Calculated properties

When YTeBr (Pmmn) is calculated with r2SCAN+rVV10, the unit-cell volume (Z = 2) is 207.9 Å³.
We ran r2SCAN+D3(BJ) on C15H10O2 (P-1) and found that its unit-cell volume is 497.9 Å³ and its number of atoms in the cell is 54.
We ran DFT (PBEsol) on CdZnS2 (P-4m2) and found that its unit-cell volume (4 atoms) is 87.48 Å³.
We ran r2SCAN meta-GGA on NaInO2 (R-3m) and found that its unit-cell volume (hexagonal axes) is 148.0 Å³ and its number of atoms in the cell is 12.
We ran r2SCAN meta-GGA on Nd16C2O23 (P1) and found that its unit-cell volume is 701.9 Å³ and its number of atoms in the cell is 41.
We ran r2SCAN meta-GGA on Dy2Er3S7 (C2/m) and found that its unit-cell volume (Z = 2) is 534.5 Å³.
We ran r2SCAN+D3(BJ)-ATM on Ti5Se4 (I4/m) and found that its unit-cell volume (18 atoms) is 322.0 Å³ and its volume per atom is 17.89 Å³.
When Mg3CdO4 (Pm-3m) is calculated with PET-OMat-S (machine-learned potential), the unit-cell volume is 87.88 Å³ and the number of formula units Z is 1.
When Ti3Mo2Mn10Al5 (C2/m) is calculated with r2SCAN meta-GGA, the unit-cell volume is 573.2 Å³, the number of atoms in the cell is 40 and the volume per atom is 14.33 Å³.
We ran r2SCAN meta-GGA on Na2BaAgH5 (I4/mcm) and found that its unit-cell volume (Z = 4) is 526.3 Å³.
When CaZrN2 (R-3m) is calculated with r2SCAN meta-GGA, the unit-cell volume (hexagonal axes) is 160.0 Å³ and the number of atoms in the cell is 12.
When Ti3Fe4Sn (P4/mmm) is calculated with r2SCAN meta-GGA, the unit-cell volume (Z = 1) is 105.5 Å³ and the volume per atom is 13.18 Å³.
When Cs4VS4 (P42/nmc) is calculated with r2SCAN+rVV10, the unit-cell volume (18 atoms) is 645.7 Å³.
We ran r2SCAN meta-GGA on LiRhF5 (C2/c) and found that its unit-cell volume (28 atoms) is 350.0 Å³.
When Zn2Ga2S5 (P-3m1) is calculated with rVV10, the unit-cell volume is 180.9 Å³ and the number of atoms in the cell is 9.
When Ca2PdO4 (Cmmm) is calculated with B3LYP+SOC, the unit-cell volume (14 atoms) is 204.3 Å³.